Simulation summary

anti-CdI2-type Ta2C; PBE; conventional cell volume (Z = 1) 41.88 Å³
Cu3IrAl8 [Pm-3m, cubic]; PET-OMat-S (machine-learned potential); conventional cell volume 197.1 Å³; number of formula units Z 1